Simulation summary

monoclinic CdAs$_2$P$_2$ [P2$_1$/c]; r²SCAN; crystallographic density D$_x$: 4.73 g/cm3; energy above the lowest-energy combination of other phases: 38 meV/atom; cohesive energy: 2.80 eV/atom
In2AlAs3 [I-4m2], (100) surface, 4.3 Å film; RPBE+D3; calculated smallest direct gap: 1.622 eV
A-site-ordered perovskite Cr$_4$Mn$_3$LaO$_{12}$; PBE; crystallographic density D$_x$: 5.71 g/cm3; energy above the lowest-energy combination of other phases: 11 meV/atom; cohesive energy: 5.56 eV/atom
trigonal ZnCdBeTe$_3$ [P3m1]; PET-OMAD-S (machine-learned potential); min. optical phonon freq. at Γ (imag. as negative): 31.20 cm⁻¹